Simulation summary

Crystal & Symmetry & Theory & Remark & Result \\
\hline
tetragonal Na$_{2}$BaSiSe$_{4}$ & I$\bar{4}$2m, no. 121 & PET-OMat-S (machine-learned potential) & - & volume of the conventional unit cell (Z = 2) 463.9 Å³ \\
orthorhombic STO & Amm2, no. 38 & rigid-ion Morse (force field) & doubtful & volume of the conventional unit cell (10 atoms) 120.7 Å³ \\
monoclinic SnReSe$_{4}$ & P2/m, no. 10 & DFT-LDA & doubtful & volume of the conventional unit cell (6 atoms) 132.6 Å³ \\
Sc4SeS4 & C2221 & r2SCAN meta-GGA & - & volume of the conventional unit cell 735.5 Å³; number of atoms in the cell 36 \\
tetragonal BaAuIn$_{2}$Sn & I4mm, no. 107 & r2SCAN meta-GGA & - & volume of the conventional unit cell 281.2 Å³; number of formula units Z 2; volume per atom 28.12 Å³ \\
orthorhombic TiCoB$_{3}$ & Imma, no. 74 & r2SCAN meta-GGA & - & volume of the conventional unit cell (Z = 8) 326.8 Å³ \\
monoclinic Si$_{2}$SeS & C2, no. 5 & DFT-LDA & doubtful: it relaxed to a cell whose proportions differ from the given one's by over 8% & volume of the conventional unit cell 185.5 Å³; number of formula units Z 2 \\
hexagonal Na$_{4}$ZnPCl$_{3}$ & P6$_{3}$/mmc, no. 194 & r2SCAN+rVV10 & - & volume of the conventional unit cell (18 atoms) 379.6 Å³ \\